crystal  symmetry  system  theory  directionally averaged κ$_L$ at 300 K from the r2SCAN phonon BTE with one element's mass altered [W m-1 K-1]  phonon thermal conductivity κ$_{ph}$ in the highest-κ direction at 300 K, from the Boltzmann equation with r2SCAN and a modified mass for one element [W m-1 K-1]  lowest directional κ$_L$ at 300 K (r2SCAN, phonon BTE, mass of one element altered) [W m-1 K-1]  lattice thermal conductivity anisotropy κ$_{max}$/κ$_{min}$ at 300 K with one element's mass changed (BTE, r2SCAN)  direction-averaged κ$_L$ at 300 K without isotope scattering (r2SCAN phonon BTE, modified atomic mass for one element) [W m-1 K-1]  average frequency-normalised phonon broadening at 300 K from Boltzmann transport in r2SCAN with a modified mass for one element [%]
Hg$_3$BeS$_4$  I-42m  temperature: 300, grain: 20, mass of: Hg, mass: 65.4  Boltzmann equation in r2SCAN, with Hg's mass set to 65.4  0.97  1.03  0.87  1.19  0.98  7.71
Zn3BeS4  P-43m  temperature: 300, mass of: Be, mass: 65.4  Boltzmann equation in r2SCAN, with Be's mass set to 65.4  25.07  25.07  25.07  1.00  26.24  1.48